r²SCAN predicts that Ca2Pd2Ag (Immm) (remark: metallic, and in good metals electrons carry most of the heat) has an electronic part of the thermal conductivity at 300 K derived from the electrical resistivity via the W–F law of 100 W/mK, a bulk-to-shear modulus ratio of 2.89, a longitudinal sound velocity of 4.08 km s⁻¹, a transverse elastic wave velocity v_t of 1.99 km s⁻¹, a mean sound speed of 2.23 km s⁻¹, a θ_D of 238 K and a minimum lattice thermal conductivity κ_min of 0.57 W/mK.
r2SCAN+rVV10 gives Bi4InSe7 (P-3m1) (remark: metallic, and in good metals electrons carry most of the heat) an electron thermal conductivity at 300 K via the Wiedemann–Franz relation (PBEsol including spin–orbit interaction) of 0.90 W/mK, a longitudinal sound velocity of 2.64 km s⁻¹, a transverse elastic wave velocity v_t of 1.37 km s⁻¹, a mean sound speed of 1.54 km s⁻¹, a θ_D of 150 K and a minimum lattice thermal conductivity κ_min of 0.32 W/mK.
r²SCAN gives CaNi2Si (P63/mmc) (remark: metallic, and in good metals electrons carry most of the heat) an electronic part of the thermal conductivity at 300 K derived from the electrical resistivity via the W–F law of 62 W/mK, a bulk-to-shear modulus ratio of 2.05, a longitudinal sound velocity of 5.64 km s⁻¹, a transverse elastic wave velocity v_t of 3.06 km s⁻¹, a mean sound speed of 3.42 km s⁻¹, a θ_D of 398 K and a minimum lattice thermal conductivity κ_min of 1.0 W/mK.
r²SCAN predicts that TiAuAl2 (P4/mmm) (remark: metallic, and in good metals electrons carry most of the heat) has an electronic part of the thermal conductivity at 300 K derived from the electrical resistivity via the W–F law of 58 W/mK, a bulk-to-shear modulus ratio of 1.82, a longitudinal sound velocity of 5.49 km s⁻¹, a transverse elastic wave velocity v_t of 3.09 km s⁻¹, a mean sound speed of 3.44 km s⁻¹, a θ_D of 409 K and a minimum lattice thermal conductivity κ_min of 1.0 W/mK.